r²SCAN run on WSeBr4 (Cc) finished: unit cell volume = 806.2 Å³, number of atoms in the cell = 24, volume per atom = 33.59 Å³
r2SCAN+rVV10 run on Ga4SnO8 (C2/m) finished: unit cell volume = 297.7 Å³, number of atoms in the cell = 26, volume per atom = 11.45 Å³
HSEsol run on Mg24CdZn7Te32 (P-43m) finished: unit cell volume = 2051 Å³, number of formula units Z = 1
PBE run on ilmenite NiTiO3 (R-3) finished: unit cell volume (hexagonal axes, 30 atoms) = 306.6 Å³, volume per atom = 10.22 Å³